DFT results

Formula & Space group & Theory & Result \\
\hline
cubic barium zinc tungstate & Fm-3m & r2SCAN & rms displacement along one axis (W, 0 K) 2.6 pm; rms displacement along one axis (W, 300 K) 5.6 pm \\
tetragonal LaYV$_{2}$O$_{8}$ (lanthanum yttrium vanadium oxide) & I-4m2 & r2SCAN & rms displacement along one axis (O, 0 K) 6.2 pm; rms displacement along one axis (O, 300 K) 10.2 pm; rms displacement along one axis (V, 0 K) 3.8 pm; rms displacement along one axis (V, 300 K) 7.2 pm; rms displacement along one axis (Y, 0 K) 3.7 pm; rms displacement along one axis (Y, 300 K) 7.4 pm \\
monoclinic IrSiS & P2$_{1}$/c & r2SCAN & rms displacement along one axis (Si, 0 K) 4.2 pm; rms displacement along one axis (Si, 300 K) 6.0 pm; rms displacement along one axis (S, 0 K) 4.3 pm; rms displacement along one axis (S, 300 K) 6.1 pm; rms displacement along one axis (Ir, 0 K) 2.6 pm; rms displacement along one axis (Ir, 300 K) 5.1 pm \\
cubic ordered Cd$_{0.25}$Zn$_{0.75}$Te & P-43m & r2SCAN & rms displacement along one axis (Zn, 0 K) 5.0 pm; rms displacement along one axis (Zn, 300 K) 12.4 pm; rms displacement along one axis (Cd, 0 K) 4.6 pm; rms displacement along one axis (Cd, 300 K) 13.0 pm; rms displacement along one axis (Te, 0 K) 4.0 pm; rms displacement along one axis (Te, 300 K) 10.7 pm \\
chalcopyrite zinc silicon phosphide & - & r2SCAN & rms displacement along one axis (Si, 0 K) 4.7 pm; rms displacement along one axis (Si, 300 K) 7.4 pm; rms displacement along one axis (P, 0 K) 4.6 pm; rms displacement along one axis (P, 300 K) 7.6 pm; rms displacement along one axis (Zn, 0 K) 4.5 pm; rms displacement along one axis (Zn, 300 K) 9.1 pm \\